At the GGA-PBEsol level, cubic MgMo₂O₄ (Fd3̄m, no. 227) shows a unit cell volume (Z = 8) of 611.6 Å³.
According to r²SCAN, monoclinic Li₃Tm₂ScSe₆ (C2/m, no. 12) has a unit cell volume of 523.9 Å³ and a number of formula units Z of 2.